With r2SCAN+rVV10, we obtain for the MoSeS(0001) surface (P-3m1, no. 164) (terminated by S over Mo) a displacement of surface sulfur atoms away from the middle of the slab of 0.00 Å.

Calculations on the (116) surface of La2MoO6 (I41/acd) (ending in O over 2 O) with r²SCAN yield a displacement of surface oxygen atoms away from the middle of the slab of -0.27 Å.

With r²SCAN, we obtain for the Zn4O3S(102) surface (I-42m, no. 121) (terminated by Zn over Zn2O3S) a displacement of surface zinc atoms away from the middle of the slab of -0.35 Å.

Calculations on the (103) surface of BaVSi2O7 (I4/m) (ending in O over O, O and BaSiO) with r2SCAN+U yield a displacement of surface oxygen atoms away from the middle of the slab of -0.32 Å.

With r²SCAN, we obtain for the LaFeSi2(100) surface (Cmcm, no. 63) (terminated by LaFeSi2 over LaFeSi2) a displacement of surface iron atoms away from the middle of the slab of -0.41 Å and a displacement of surface lanthanum atoms away from the middle of the slab of -0.04 Å.

Calculations on the Y2NiMnO6(10-1) surface (P2_1/c, no. 14) (terminated by O over O and O) with r2SCAN+U yield a displacement of surface oxygen atoms away from the middle of the slab of -0.14 Å.

With r²SCAN, we obtain for the Hf6InN(3-2-12) surface (R-3, no. 148) (terminated by Hf6InN over Hf6InN) a displacement of surface nitrogen atoms away from the middle of the slab of 0.16 Å and a displacement of surface indium atoms away from the middle of the slab of 0.03 Å.

With r2SCAN+rVV10, we obtain for the SrPd2Bi2(100) surface (P4/nmm, no. 129) (terminated by SrPd2Bi2 over SrPd2Bi2) a displacement of surface strontium atoms away from the middle of the slab of -0.25 Å and a displacement of surface bismuth atoms away from the middle of the slab of 0.26 Å.

Calculations on the kappa-Co3AlC(111) surface (Pm-3m, no. 221) (terminated by half a plane of C over Co3Al) with r²SCAN yield a displacement of surface carbon atoms away from the middle of the slab of -0.09 Å.

Calculations on the (001) surface of NbCoP (Pnma) (ending in Nb over P) with r²SCAN yield a displacement of surface niobium atoms away from the middle of the slab of -0.12 Å.

With r²SCAN, we obtain for the Sc2TaRu3(130) surface (Cmmm, no. 65) (terminated by half a plane of Ru over Sc2Ta) a displacement of surface ruthenium atoms away from the middle of the slab of -0.30 Å.

With r²SCAN, we obtain for the (112) surface of LiPd2Tl (I4/mmm) (ending in LiPd2Tl over LiPd2Tl) a displacement of surface palladium atoms away from the middle of the slab of -0.20 Å, a displacement of surface lithium atoms away from the middle of the slab of 0.12 Å and a displacement of surface thallium atoms away from the middle of the slab of 0.16 Å.

With r²SCAN, we obtain for the CaMgAg(001) surface (Pnma, no. 62) (terminated by Mg over Ag) a displacement of surface magnesium atoms away from the middle of the slab of -0.10 Å.

With r²SCAN, we obtain for the Ti3Al4C6(10-11) surface (R-3m, no. 166) (terminated by C over Ti and Al) a displacement of surface carbon atoms away from the middle of the slab of -0.56 Å.

With r²SCAN, we obtain for the Sc3RhC4(010) surface (C2/m, no. 12) (terminated by Sc over 2 C) a displacement of surface scandium atoms away from the middle of the slab of -0.11 Å.

Calculations on the Sr2CoAuN(110) surface (P4/mmm, no. 123) (terminated by half a plane of Sr over CoAuN) with r²SCAN yield a displacement of surface strontium atoms away from the middle of the slab of -0.17 Å.

Calculations on the (100) surface of Ba3Mo2O7 (I4/mmm) (ending in Ba3Mo2O7 over Ba3Mo2O7) with r2SCAN+U yield a displacement of surface molybdenum atoms away from the middle of the slab of -0.12 Å and a displacement of surface barium atoms away from the middle of the slab of -0.10 Å.

With r²SCAN, we obtain for the CeY3S6(001) surface (P2_1/m, no. 11) (terminated by S over YS) a displacement of surface sulfur atoms away from the middle of the slab of 0.12 Å.

With r²SCAN, we obtain for the LaInO3(10-11) surface (P6_3/mmc, no. 194) (terminated by half a plane of La over 2 O) a displacement of surface lanthanum atoms away from the middle of the slab of -0.23 Å.

With r²SCAN, we obtain for the Bi2TeO6(131) surface (Cmce, no. 64) (terminated by 2 O over 3 O) a displacement of surface oxygen atoms away from the middle of the slab of -0.17 Å.

With r²SCAN, we obtain for the LaMg4Co(101) surface (Pmma, no. 51) (terminated by half a plane of Mg over La) a displacement of surface magnesium atoms away from the middle of the slab of -0.35 Å.

With r²SCAN, we obtain for the Co2Ga3(0001) surface (P-3m1, no. 164) (terminated by Ga over Co) a displacement of surface gallium atoms away from the middle of the slab of -0.07 Å.

Calculations on the (11-20) surface of La3MnGaS7 (P63) (ending in La over LaS2) with r²SCAN yield a displacement of surface lanthanum atoms away from the middle of the slab of -0.40 Å.

With r²SCAN, we obtain for the LuPd2Si2(101) surface (I4/mmm, no. 139) (terminated by half a plane of Lu over Pd) a displacement of surface lutetium atoms away from the middle of the slab of -0.43 Å.